Simulation summary

Q: What does HSE06 give for NaBa3FeO6 [#167]?
A: The computed direct gap Eg^dir is 2.65 eV.